Crystal & Space group & Method & Remark & Result & measured \\
\hline
BaLa$_{12}$Ru$_{4}$ & Im$\bar{3}$ & a learned potential, quasi-harmonic to first order, on a structure that the potential relaxed and DFT didn't & - & mean linear thermal expansion at 300 K by a learned potential 7.3 10⁻⁶/K; mean linear thermal expansion from 300 to 1000 K by a learned potential 7.4 10⁻⁶/K; mean Grüneisen parameter at 300 K by a learned potential 0.51; thermal pressure coefficient at 300 K by a learned potential 0.60 MPa/K; thermal expansion along a at 300 K by a learned potential 7.3 10⁻⁶/K; thermal expansion along b at 300 K by a learned potential 7.3 10⁻⁶/K & - \\
LuAgTe$_{2}$ & P3m1 & vdW-DF-cx & - & magnetic moment 0.00 μB per atom & - \\
PrH$_{2}$F & I4/mmm & DFT-r2SCAN & - & formation energy -1.74 eV per atom & - \\
ordered Hg$_{0.5}$Zn$_{0.5}$Se$_{0.5}$Te$_{0.5}$ & R3m & DFT (LDA) & - & lowest optical phonon at the zone centre (negative if imaginary) 26.15 cm⁻¹ & - \\
Mn$_{6}$GaSn & P$\bar{6}$m2 & DFT-r2SCAN & - & largest atomic moment 3.82 μB; magnetisation 0.71 T; size of the spin polarisation at Fermi level 13 %; lead of parallel spins over the best other order -61 meV per magnetic atom & - \\
calcium copper ruthenate & Im$\bar{3}$ & DFT-r2SCAN & - & density 6.75 g/cm³; energy above competing phases 2 meV/atom; cohesive energy 4.93 eV/atom; states at Fermi level 0.31 per eV per atom & - \\
Ra$_{2}$SrI$_{6}$ & P$\bar{6}$2m & r2SCAN+rVV10 & without LO-TO splitting & highest zone-center phonon 114 cm⁻¹ & - \\
rock-salt rubidium iodide & - & DFT-PBEsol & - & lattice constant a 7.300 Å; density 3.626 g/cm³; mean distance to the nearest neighbour 3.650 Å; mean distance from Rb to its 6 nearest neighbours 3.650 Å & a = 7.341 Å (rock-salt), density = 3.55 g/cm³ (NaCl type) \\